Computed values

Crystal & Symmetry & Functional & Remark & Result \\
\hline
rhombohedral Rb$_{2}$Si$_{3}$O$_{7}$ & R-3m & r2SCAN & - & unit cell volume (hexagonal axes) 438.1 Å³; number of formula units Z 3 \\
SrSiH6 & R-3m & r2SCAN & - & unit cell volume (hexagonal axes) 234.0 Å³; number of atoms in the cell 24; volume per atom 9.750 Å³ \\
tetragonal PbTiO3 & P4mm & vdW-DF & doubtful: it relaxed to a cell whose proportions differ from the given one's by over 8% & unit cell volume (Z = 1) 73.32 Å³ \\
monoclinic Ni$_{10}$AuAg & C2/m & PBEsol & - & unit cell volume (Z = 2) 275.2 Å³ \\
cubic OsCaSrH$_{6}$ & F-43m & r2SCAN & - & unit cell volume (36 atoms) 411.0 Å³; volume per atom 11.42 Å³ \\
monoclinic Si$_{7}$C & C2/m & PBEsol & - & unit cell volume 549.4 Å³; number of atoms in the cell 32 \\
tetragonal NbNa$_{2}$O$_{3}$F & I4mm & vdW-DF3-opt1 & - & unit cell volume (Z = 2) 184.9 Å³; volume per atom 13.21 Å³ \\
monoclinic Ge$_{2}$Si$_{5}$C$_{5}$ & Cm & PBE & - & unit cell volume (24 atoms) 337.3 Å³ \\